Simulation summary

- Al$_{4}$C$_{2}$SeS (space group I$\bar{4}$): r2SCAN (remark: signs depend on the cell's orientation) ions' part of the Pockels coefficient (r63) -0.25 pm/V, ions' part of the Pockels coefficient (r41) -0.33 pm/V, ions' part of the Pockels coefficient (r13) 0.10 pm/V, ions' part of the Pockels coefficient (r51) 0.10 pm/V
- KBiP2Se6 (space group P21): r2SCAN and r2SCAN+rVV10 (remark: signs depend on the cell's orientation) ions' part of the Pockels coefficient (r22) -23.1 pm/V, ions' part of the Pockels coefficient (r12) -7.57 pm/V, ions' part of the Pockels coefficient (r61) -6.72 pm/V, ions' part of the Pockels coefficient (r52) 6.00 pm/V, ions' part of the Pockels coefficient (r41) 2.09 pm/V, ions' part of the Pockels coefficient (r43) 0.21 pm/V
- barium magnesium antimonide Ba$_{2}$MgSb$_{2}$ (space group Cmc2$_{1}$): r2SCAN and r2SCAN+rVV10 (remark: signs depend on the cell's orientation) ions' part of the Pockels coefficient (r33) -1.86 pm/V, ions' part of the Pockels coefficient (r23) 1.39 pm/V, ions' part of the Pockels coefficient (r42) 0.98 pm/V, ions' part of the Pockels coefficient (r13) 0.54 pm/V, ions' part of the Pockels coefficient (r51) 0.08 pm/V
- Na2PtS2 (space group Cmc21): r2SCAN (remark: signs depend on the cell's orientation) ions' part of the Pockels coefficient (r51) -0.64 pm/V, ions' part of the Pockels coefficient (r33) 2.95 pm/V, ions' part of the Pockels coefficient (r23) -1.57 pm/V, ions' part of the Pockels coefficient (r13) 0.04 pm/V, ions' part of the Pockels coefficient (r42) -0.06 pm/V
- half-Heusler LuNiSb: r2SCAN (remark: signs depend on the cell's orientation) ions' part of the Pockels coefficient (r41) -0.69 pm/V
- LiBa$_{4}$CuO$_{4}$(CO$_{3}$)$_{2}$ (space group I$\bar{4}$2m): r2SCAN (remark: signs depend on the cell's orientation) ions' part of the Pockels coefficient (r41) -2.93 pm/V, ions' part of the Pockels coefficient (r63) -0.51 pm/V
- SrSnSi$_{3}$O$_{9}$ (space group P$\bar{6}$c2): r2SCAN (remark: signs depend on the cell's orientation) ions' part of the Pockels coefficient (r22) -0.55 pm/V
- Ba$_{3}$Sc$_{2}$TeO$_{9}$ (space group P6$_{3}$mc): r2SCAN (remark: signs depend on the cell's orientation) ions' part of the Pockels coefficient (r13) 0.95 pm/V, ions' part of the Pockels coefficient (r51) -0.88 pm/V, ions' part of the Pockels coefficient (r33) -0.21 pm/V
- Ba$_{4}$SbPO (space group I4mm): r2SCAN and r2SCAN+rVV10 (remark: signs depend on the cell's orientation) ions' part of the Pockels coefficient (r33) -2.95 pm/V, ions' part of the Pockels coefficient (r51) 3.69 pm/V, ions' part of the Pockels coefficient (r13) 2.32 pm/V
- CuCdAlTe3 (space group Cm): r2SCAN and r2SCAN+rVV10 (remark: signs depend on the cell's orientation) ions' part of the Pockels coefficient (r11) -0.19 pm/V, ions' part of the Pockels coefficient (r33) 0.22 pm/V, ions' part of the Pockels coefficient (r31) 0.57 pm/V, ions' part of the Pockels coefficient (r53) 0.38 pm/V, ions' part of the Pockels coefficient (r21) 0.13 pm/V, ions' part of the Pockels coefficient (r42) -0.51 pm/V
- zirconium nickel ruthenium antimonide Zr$_{2}$NiRuSb$_{2}$ (space group I$\bar{4}$2d): r2SCAN (remark: signs depend on the cell's orientation) ions' part of the Pockels coefficient (r63) 1.19 pm/V, ions' part of the Pockels coefficient (r41) 1.00 pm/V
- Ag$_{3}$TaTe$_{2}$Se$_{2}$ (space group Cmm2): r2SCAN and r2SCAN+rVV10 (remark: signs depend on the cell's orientation) ions' part of the Pockels coefficient (r51) -0.18 pm/V, ions' part of the Pockels coefficient (r33) 0.49 pm/V, ions' part of the Pockels coefficient (r13) -0.88 pm/V, ions' part of the Pockels coefficient (r42) 0.29 pm/V, ions' part of the Pockels coefficient (r23) 0.07 pm/V
- Ag4(SO4)Te (space group P213): r2SCAN (remark: signs depend on the cell's orientation) ions' part of the Pockels coefficient (r41) 0.69 pm/V
- HfP2S6 (space group R3): r2SCAN and r2SCAN+rVV10 (remark: signs depend on the cell's orientation) ions' part of the Pockels coefficient (r22) -2.20 pm/V, ions' part of the Pockels coefficient (r41) 0.43 pm/V, ions' part of the Pockels coefficient (r33) 0.05 pm/V, ions' part of the Pockels coefficient (r11) -0.05 pm/V, ions' part of the Pockels coefficient (r51) -0.02 pm/V, ions' part of the Pockels coefficient (r13) 0.00 pm/V
- hafnium zirconium oxide Hf$_{7}$ZrO$_{16}$ (space group I$\bar{4}$m2): r2SCAN (remark: signs depend on the cell's orientation) ions' part of the Pockels coefficient (r51) 0.16 pm/V, ions' part of the Pockels coefficient (r13) 0.13 pm/V
- BaBi(SeO3)2Cl (space group Cmc21): r2SCAN (remark: signs depend on the cell's orientation) ions' part of the Pockels coefficient (r33) -6.06 pm/V, ions' part of the Pockels coefficient (r51) -6.45 pm/V, ions' part of the Pockels coefficient (r42) -2.01 pm/V, ions' part of the Pockels coefficient (r23) -0.26 pm/V, ions' part of the Pockels coefficient (r13) -0.47 pm/V
- hafnium zirconium oxide HfZrO$_{4}$ (space group P$\bar{4}$m2): r2SCAN (remark: signs depend on the cell's orientation) ions' part of the Pockels coefficient (r51) -0.64 pm/V, ions' part of the Pockels coefficient (r13) -0.47 pm/V
- copper indium selenide CuInSe$_{2}$ (space group I$\bar{4}$2m): r2SCAN and r2SCAN+rVV10 (remark: signs depend on the cell's orientation) ions' part of the Pockels coefficient (r41) 2.33 pm/V, ions' part of the Pockels coefficient (r63) 0.44 pm/V
- Al(OH)3 (space group P212121): r2SCAN (remark: signs depend on the cell's orientation) ions' part of the Pockels coefficient (r41) 0.22 pm/V, ions' part of the Pockels coefficient (r63) -0.35 pm/V, ions' part of the Pockels coefficient (r52) 0.16 pm/V
- BaBS$_{3}$ (space group P1): r2SCAN and r2SCAN+rVV10 (remark: signs depend on the cell's orientation) ions' part of the Pockels coefficient (r22) 1.14 pm/V, ions' part of the Pockels coefficient (r52) 2.14 pm/V, ions' part of the Pockels coefficient (r42) 0.75 pm/V, ions' part of the Pockels coefficient (r62) 0.33 pm/V, ions' part of the Pockels coefficient (r12) -0.41 pm/V, ions' part of the Pockels coefficient (r43) -0.62 pm/V
- sodium niobium sulfide NaNbS$_{6}$ (space group Cc): r2SCAN (remark: signs depend on the cell's orientation) ions' part of the Pockels coefficient (r11) -0.02 pm/V, ions' part of the Pockels coefficient (r23) 0.51 pm/V, ions' part of the Pockels coefficient (r42) 0.15 pm/V, ions' part of the Pockels coefficient (r53) -0.16 pm/V, ions' part of the Pockels coefficient (r62) -0.17 pm/V, ions' part of the Pockels coefficient (r31) -0.06 pm/V
- bismuth magnesium titanium oxide Bi$_{2}$MgTiO$_{6}$ (space group R3): r2SCAN (remark: signs depend on the cell's orientation) ions' part of the Pockels coefficient (r33) 10.6 pm/V, ions' part of the Pockels coefficient (r13) 7.13 pm/V, ions' part of the Pockels coefficient (r51) 4.65 pm/V, ions' part of the Pockels coefficient (r11) 4.13 pm/V, ions' part of the Pockels coefficient (r41) 3.73 pm/V, ions' part of the Pockels coefficient (r22) 3.11 pm/V